Calculated properties

Compound	Space group	Theory	Result
AgSe2Cl	P21/c	r²SCAN+rVV10	m_h* along b 1.2 m_0; effective hole mass along a direction tilted 16° from the normal to the b–c plane 2.2 m_0; m_h* (16° from c) 5.0 m_0
ZnPt3O6	Cmmm	r²SCAN	m_h* along c 0.27 m_0; m_h* along b 29 m_0; hole effective mass along the a axis 30 m_0
Ca₃B₄H₁₂O₃	Cmc2₁	r²SCAN	hole effective mass along the a axis 1.6 m_0; m_h* along b 4.3 m_0; m_h* along c 5.5 m_0
C₁₆H₁₂Cl₂O₂S	P-1	r²SCAN+rVV10	effective hole mass 20° away from the [1−10] direction 13 m_0; effective hole mass 21° away from the [110] direction 22 m_0; m_h* (7° from c) 46 m_0